According to PET-OMat-S (machine-learned potential), MnFe2Sn3 (Cmmm, no. 65) has a cell volume of 220.9 Å³ and a number of formula units Z of 2.
According to r2SCAN, MgAl2Ge2 (P-3m1, no. 164) has a volume of the unit cell (5 atoms) of 98.25 Å³ and a volume per atom of 19.65 Å³.
At the BEEF-vdW level, NiPtCu8 (P4/m) shows a cell volume of 125.5 Å³ and a number of atoms in the cell of 10.
At the SOGGA level, TeO2 (Fdd2) (remark: doubtful: it relaxed to a cell whose proportions differ from the given one's by over 8%) shows a volume of the unit cell of 364.0 Å³, a number of formula units Z of 8 and a volume per atom of 15.17 Å³.
At the MACE-MPA-0 (machine-learned potential) level, W2Ru5Co (Amm2, no. 38) shows a volume of the unit cell of 224.2 Å³, a number of formula units Z of 2 and a volume per atom of 14.01 Å³.
According to PBE, WGa2Ge (P42/mnm, no. 136) has a unit cell volume of 316.6 Å³ and a number of formula units Z of 4.
At the PBEsol level, manganous sulfide (MnS) (Fm-3m, no. 225) (remark: not the ground state) shows a volume of the unit cell (Z = 4) of 121.3 Å³.
At the r2SCAN level, InGa3Al4N8 (P3m1, no. 156) shows a unit cell volume (16 atoms) of 182.1 Å³ and a volume per atom of 11.38 Å³.
At the r2SCAN+D3(BJ) level, strontium triarsenide (SrAs3) (C2/m, no. 12) shows a cell volume V (Z = 4) of 405.7 Å³.
At the PET-OMAD-S (machine-learned potential) level, CdAs (P63/mmc, no. 194) shows a cell volume (4 atoms) of 88.29 Å³.
At the MACE-MPA-0 (machine-learned potential) level, LaY2O4I (P4/mmm, no. 123) shows a conventional cell volume of 155.3 Å³, a number of atoms in the cell of 8 and a volume per atom of 19.41 Å³.
According to LDA, RbLiGeF6 (P312, no. 149) has a volume of the conventional unit cell (Z = 1) of 127.0 Å³.
At the Stillinger-Weber (force field) level, Hg2ZnTe3 (Cc, no. 9) shows a cell volume of 763.8 Å³ and a number of formula units Z of 4.
At the PBE level, Sb (Pm-3m) shows a unit cell volume of 29.87 Å³ and a number of atoms in the cell of 1.
According to rVV10, PbSiP2 (R3m, no. 160) has a unit cell volume (hexagonal axes) of 320.6 Å³ and a number of atoms in the cell of 12.
According to r2SCANh, 7M-calcium pyrotantalate has a conventional cell volume (308 atoms) of 3949 Å³.